Simulation summary

Task: estimate the r2SCAN+U result for NiCoGaO$_4$ (No. 91).
Answer: CBM effective mass 1.30 m0

Task: estimate the r2SCAN+rVV10 result for Cr(N$_2$H$_5$)$_2$(SO$_4$)$_2$ (No. 2).
Answer: CBM effective mass 7.60 m0

Q: What does r2SCAN+U give for NiRuF$_5$ (No. 15)?
A: The CBM effective mass is 7.30 m0.

Task: estimate the r2SCAN result for ordered Hf$_{0.5}$Zr$_{0.5}$O$_2$ (No. 115) ((001) in-plane biaxial strain of +2.4%, no out-of-plane cell relaxation).
Answer: CBM effective mass 0.86 m0

Task: estimate the PBEsol result for ordered MgTe$_{0.2}$Se$_{0.8}$ (No. 71) ((100) in-plane biaxial strain of -1%) (remark: doubtful).
Answer: CBM effective mass 0.27 m0

Q: What does r2SCAN give for Mg$_3$(AsO$_4$)$_2$ (No. 82)?
A: The CBM effective mass is 0.44 m0.

Q: What does r2SCAN give for ordered In$_{0.4}$Al$_{0.6}$As$_{0.8}$Sb$_{0.2}$ (No. 44)?
A: The CBM effective mass is 0.09 m0.

Task: estimate the r2SCAN result for Sr$_5$(PO$_4$)$_3$Br (No. 176).
Answer: CBM effective mass 0.46 m0

Q: What does r2SCAN give for MgZr(SO$_4$)$_3$ (No. 161)?
A: The CBM effective mass is 4.70 m0.

Q: What does r2SCAN+rVV10 give for Ag$_2$SnSe$_2$S (No. 36)?
A: The CBM effective mass is 0.08 m0.

Task: estimate the r2SCAN result for Na$_3$ErV$_2$O$_8$ (No. 14).
Answer: CBM effective mass 2.60 m0

Task: estimate the r2SCAN+U result for SrV$_2$O$_4$ (No. 59).
Answer: CBM effective mass 8.60 m0

Q: What does r2SCAN+U give for Sr$_2$CoPdO$_6$ (No. 2)?
A: The CBM effective mass is 7.70 m0.

Q: What does r2SCAN give for Sr$_3$V$_2$O$_3$S$_4$ (No. 173)?
A: The CBM effective mass is 5.90 m0.

Task: estimate the r2SCAN result for Na$_2$CdSe$_2$ (No. 156).
Answer: CBM effective mass 0.14 m0

Task: estimate the r2SCAN result for Ag2MoI4O14 (C2/c).
Answer: CBM effective mass 3.20 m0